Calculated properties

B2 muriate of potash in #221 by r²SCAN+rVV10 => magnetic moment per formula unit 0.00 μB
K₂Zn₄Mn₂Si₄O₁₅ in #44 by r²SCAN+U => magnetic moment per formula unit 0.00 μB
AlZr2SiSe2 in P-4m2 by r²SCAN => magnetic moment per formula unit 0.00 μB
1T-palladium ditelluride by vdW-DF-cx => magnetic moment per formula unit 0.00 μB
CoFe₇N₂ in #123 by GGA-PBE (remark: another spin order may be lower) => magnetic moment per formula unit 18.71 μB
orthorhombic lithium copper vanadate by r²SCANh (remark: in its own antiferromagnetic order) => magnetic moment per formula unit 0.00 μB
BiCoVO₅ in #2 by r²SCAN+U => magnetic moment per formula unit 0.00 μB
MgHfWO₆ in #146 by r²SCAN => magnetic moment per formula unit 0.00 μB
LiBe₄N₃ in #63 by r²SCAN => magnetic moment per formula unit 0.00 μB
LuNiB₄ in #65 by r²SCAN => magnetic moment per formula unit 0.00 μB
AgSbF8 in P-1 by r²SCAN+rVV10 => magnetic moment per formula unit 0.00 μB
Sc₂Pt₃Ga₅ in #36 by r²SCAN => magnetic moment per formula unit 0.00 μB